First-principles data

FePd (Pmma); DFT (PBEsol); unit cell volume 52.71 Å³; number of formula units Z 2
Sr2Pd2FeRuGe4 (C222); r2SCAN meta-GGA (remark: doubtful); unit cell volume 387.8 Å³; number of atoms in the cell 20